Computed values

tetragonal Ca₂AgGe (space group P4/mmm) by r2SCAN → interband contribution to ε2 at 3 eV 6.7, interband contribution to ε2 at 5 eV 4.3
tetragonal La₂AgZn₂ (space group P4/mbm) by r2SCAN → interband contribution to ε2 at 3 eV 6.4, interband contribution to ε2 at 5 eV 5.4
rhombohedral Mg₆Ga₈Al (space group R-3) by r2SCAN → interband contribution to ε2 at 3 eV 9.9, interband contribution to ε2 at 5 eV 2.6
cubic AuSb (space group Fm-3m) by r2SCAN → interband contribution to ε2 at 0.5 eV 30, interband contribution to ε2 at 0.75 eV 31, interband contribution to ε2 at 1 eV 26, interband contribution to ε2 at 1.25 eV 20, interband contribution to ε2 at 1.5 eV 18, interband contribution to ε2 at 2 eV 17
tetragonal ordered SrPt₂In₀.₅Al₁.₅ (space group P-4m2) by r2SCAN → interband contribution to ε2 at 3 eV 5.3, interband contribution to ε2 at 5 eV 4.8
monoclinic Pd₂Ag₅ (space group C2/m) by r2SCAN → interband contribution to ε2 at 0.5 eV 35, interband contribution to ε2 at 0.75 eV 15, interband contribution to ε2 at 1 eV 10, interband contribution to ε2 at 1.25 eV 8.5, interband contribution to ε2 at 1.5 eV 10, interband contribution to ε2 at 2 eV 11
orthorhombic Hf₄AgAuN₂ (space group Amm2) by r2SCAN → interband contribution to ε2 at 0.5 eV 40, interband contribution to ε2 at 0.75 eV 34, interband contribution to ε2 at 1 eV 29, interband contribution to ε2 at 1.25 eV 26, interband contribution to ε2 at 1.5 eV 27, interband contribution to ε2 at 2 eV 22
tetragonal La₃Pd₁₂Ga (space group P4/mmm) by r2SCAN → interband contribution to ε2 at 0.5 eV 32, interband contribution to ε2 at 0.75 eV 31, interband contribution to ε2 at 1 eV 16, interband contribution to ε2 at 1.25 eV 11, interband contribution to ε2 at 1.5 eV 13, interband contribution to ε2 at 2 eV 20
tetragonal Ti₅TaOs₄ (space group P4/mmm) by r2SCAN → interband contribution to ε2 at 0.5 eV 42, interband contribution to ε2 at 0.75 eV 25, interband contribution to ε2 at 1 eV 21, interband contribution to ε2 at 1.25 eV 20, interband contribution to ε2 at 1.5 eV 21, interband contribution to ε2 at 2 eV 26
tetragonal Y₄MgAg₅ (space group P4/mmm) by r2SCAN → interband contribution to ε2 at 0.5 eV 79, interband contribution to ε2 at 0.75 eV 41, interband contribution to ε2 at 1 eV 22, interband contribution to ε2 at 1.25 eV 15, interband contribution to ε2 at 1.5 eV 11, interband contribution to ε2 at 2 eV 9.6
orthorhombic BaCa₅Zn₆ (space group Cmmm) by r2SCAN → interband contribution to ε2 at 3 eV 5.1, interband contribution to ε2 at 5 eV 3.3
hexagonal ordered Sr₀.₅Ca₀.₅Pt (space group P-6m2) by r2SCAN → interband contribution to ε2 at 0.5 eV 25, interband contribution to ε2 at 0.75 eV 8.1, interband contribution to ε2 at 1 eV 6.2, interband contribution to ε2 at 1.25 eV 5.6, interband contribution to ε2 at 1.5 eV 5.7, interband contribution to ε2 at 2 eV 4.5
Sc2Zr2N3 (space group C2/m) by r2SCAN → interband contribution to ε2 at 0.5 eV 45, interband contribution to ε2 at 0.75 eV 31, interband contribution to ε2 at 1 eV 21, interband contribution to ε2 at 1.25 eV 16, interband contribution to ε2 at 1.5 eV 16, interband contribution to ε2 at 2 eV 15
tetragonal FePdPtAg (space group P4mm) by r2SCAN → interband contribution to ε2 at 0.5 eV 36, interband contribution to ε2 at 0.75 eV 38, interband contribution to ε2 at 1 eV 33, interband contribution to ε2 at 1.25 eV 22, interband contribution to ε2 at 1.5 eV 23, interband contribution to ε2 at 2 eV 21
ZrZnIn (space group Cmmm) by r2SCAN → interband contribution to ε2 at 0.5 eV 45, interband contribution to ε2 at 0.75 eV 42, interband contribution to ε2 at 1 eV 30, interband contribution to ε2 at 1.25 eV 26, interband contribution to ε2 at 1.5 eV 22, interband contribution to ε2 at 2 eV 14
MgHfPt4Zn2 (space group P4/mmm) by r2SCAN → interband contribution to ε2 at 3 eV 13, interband contribution to ε2 at 5 eV 7.3
trigonal NiSe₂ (space group P-3m1) by r²SCAN+rVV10 → interband contribution to ε2 at 3 eV 7.7, interband contribution to ε2 at 5 eV 4.6
orthorhombic La₂NiCu₃ (space group Pmm2) by r2SCAN → interband contribution to ε2 at 3 eV 11, interband contribution to ε2 at 5 eV 4.3
trigonal KThPt₂Sb₂ (space group P-3m1) by r²SCAN+rVV10 → interband contribution to ε2 at 0.5 eV 14, interband contribution to ε2 at 0.75 eV 7.2, interband contribution to ε2 at 1 eV 21, interband contribution to ε2 at 1.25 eV 16, interband contribution to ε2 at 1.5 eV 11, interband contribution to ε2 at 2 eV 12
orthorhombic Pd₂AuGa (space group Fmmm) by r2SCAN → interband contribution to ε2 at 3 eV 12, interband contribution to ε2 at 5 eV 6.3
orthorhombic YRhIn₄ (space group Cmcm) by r2SCAN → interband contribution to ε2 at 3 eV 16, interband contribution to ε2 at 5 eV 7.8
CdSnBi2 (space group I-42d) by r²SCAN+rVV10 → interband contribution to ε2 at 0.5 eV 9.2, interband contribution to ε2 at 0.75 eV 18, interband contribution to ε2 at 1 eV 27, interband contribution to ε2 at 1.25 eV 21, interband contribution to ε2 at 1.5 eV 15, interband contribution to ε2 at 2 eV 12
cubic Pd₇Ga (space group Fm-3m) by r2SCAN → interband contribution to ε2 at 3 eV 10, interband contribution to ε2 at 5 eV 6.5
tetragonal Sr₂Au₃In₄Sn (space group P-4m2) by r2SCAN → interband contribution to ε2 at 3 eV 12, interband contribution to ε2 at 5 eV 5.1
orthorhombic LaYPtGa (space group Amm2) by r2SCAN → interband contribution to ε2 at 3 eV 9.4, interband contribution to ε2 at 5 eV 8.3
orthorhombic SrIn₃ (space group Cmcm) by r2SCAN → interband contribution to ε2 at 3 eV 13, interband contribution to ε2 at 5 eV 3.2
tetragonal Y₂Ni₃AgGe₄ (space group P-4m2) by r2SCAN → interband contribution to ε2 at 0.5 eV 35, interband contribution to ε2 at 0.75 eV 32, interband contribution to ε2 at 1 eV 28, interband contribution to ε2 at 1.25 eV 23, interband contribution to ε2 at 1.5 eV 18, interband contribution to ε2 at 2 eV 12
hexagonal Y₃Mg₃Ag₂Ga (space group P-62m) by r2SCAN → interband contribution to ε2 at 0.5 eV 64, interband contribution to ε2 at 0.75 eV 39, interband contribution to ε2 at 1 eV 32, interband contribution to ε2 at 1.25 eV 28, interband contribution to ε2 at 1.5 eV 23, interband contribution to ε2 at 2 eV 19
cubic Ba₄LaBi₃O₁₂ (space group Im-3m) by r2SCAN → interband contribution to ε2 at 0.5 eV 7.0, interband contribution to ε2 at 0.75 eV 1.8, interband contribution to ε2 at 1 eV 0.61, interband contribution to ε2 at 1.25 eV 0.32, interband contribution to ε2 at 1.5 eV 0.77, interband contribution to ε2 at 2 eV 2.1
cubic BaCuGe (space group P2₁3) by r2SCAN → interband contribution to ε2 at 0.5 eV 85, interband contribution to ε2 at 0.75 eV 20, interband contribution to ε2 at 1 eV 4.3, interband contribution to ε2 at 1.25 eV 9.9, interband contribution to ε2 at 1.5 eV 19, interband contribution to ε2 at 2 eV 16
tetragonal MoBe₁₂ (space group I4/mmm) by r2SCAN → interband contribution to ε2 at 3 eV 15, interband contribution to ε2 at 5 eV 12
tetragonal Cu₂Al (space group I4/mmm) by r2SCAN → interband contribution to ε2 at 0.5 eV 15, interband contribution to ε2 at 0.75 eV 55, interband contribution to ε2 at 1 eV 33, interband contribution to ε2 at 1.25 eV 14, interband contribution to ε2 at 1.5 eV 8.4, interband contribution to ε2 at 2 eV 9.2